First-principles data

Crystal	Space group	Method	Volume [Å³ per atom]
orthorhombic IrNiSi₂	Pmm2	r²SCAN+rVV10+SOC	12